First-principles data

## SrVB4 in P6/mmm
MACE-MPA-0 (machine-learned potential) results
volume of the conventional unit cell (Z = 1): 61.21 Å³
volume per atom: 10.20 Å³

## C₁₈H₁₀N₂SSe in Pmn2₁
r2SCAN+rVV10 results
unit cell volume: 669.4 Å³
number of formula units Z: 2

## LiYbAu2P2 in P-3m1
HSE06 results
unit cell volume (6 atoms): 113.9 Å³
volume per atom: 18.99 Å³

## Ca₃In₄Al₂ in C2/m
r2SCAN results
remark: doubtful: this method may have relaxed the cell to another structure than the given one
cell volume: 469.2 Å³
number of formula units Z: 2

## CdO in P6₃/mmc
r2SCAN results
unit cell volume (4 atoms): 62.07 Å³

## MgLaAu₄Zn₂ in R3̄m
PBEsol results
unit cell volume (hexagonal axes, Z = 3): 456.4 Å³
volume per atom: 19.02 Å³

## V₅CN₄ in P6̄m2
PBEsol results
volume of the conventional unit cell: 84.60 Å³
number of formula units Z: 1

## Li₃Ag in P6₃/mmc
SevenNet-l3i5 (machine-learned potential) results
volume of the conventional unit cell: 136.0 Å³
number of formula units Z: 2
volume per atom: 16.99 Å³

## B₂Al₃NP₄ in R3m
PET-MAD-S 1.6 (machine-learned potential) results
unit cell volume (hexagonal axes, 30 atoms): 436.9 Å³

## Ni₂Cu in C2/c
MACE-MPA-0 (machine-learned potential) results
unit cell volume: 134.6 Å³
number of atoms in the cell: 12
volume per atom: 11.21 Å³

## cubic CsGeI3 in Pm-3m
PET-MAD-S 1.6 (machine-learned potential) results
cell volume (5 atoms): 209.8 Å³

## HfZrS₃O in Amm2
PBE results
unit cell volume (12 atoms): 237.1 Å³
volume per atom: 19.76 Å³

## AgTl₂AlF₆ in Fm3̄m
PBEsol results
unit cell volume: 607.8 Å³
number of atoms in the cell: 40

## GaAl₃BAs₅ in R3m
r2SCAN results
unit cell volume (hexagonal axes, 30 atoms): 632.5 Å³

## SnTe₂ in Fd3̄m
LDA results
cell volume V: 1476 Å³
number of atoms in the cell: 48

## TiSn₂S₆ in R3̄
r2SCAN+D3(BJ) results
unit cell volume (hexagonal axes): 594.9 Å³
number of atoms in the cell: 27

## PbSe in P3m1
r2SCAN+rVV10 results
cell volume (Z = 1): 61.39 Å³
volume per atom: 30.69 Å³

## Ta₂NbCN₂ in Imm2
HSE06 results
volume of the conventional unit cell (24 atoms): 276.7 Å³

## In₂IClBr₄ in P1
rVV10 results
volume of the conventional unit cell: 260.3 Å³
number of formula units Z: 1

## Pb4SSe3 in C2/m
PBEsol results
cell volume V: 441.8 Å³
number of formula units Z: 2

## TiMo₂S₂Se₄ in P3m1
vdW-DF3-opt1 results
conventional cell volume: 182.0 Å³
number of formula units Z: 1
volume per atom: 20.22 Å³

## GeMo₃C₃Sn in Amm2
HSE06 results
cell volume: 248.8 Å³
number of formula units Z: 2

## Na₂CdF₄ in Cmmm
r2SCAN results
unit cell volume (14 atoms): 210.0 Å³

## AgTe3 in P21/c
r2SCAN results
volume of the unit cell (Z = 4): 556.0 Å³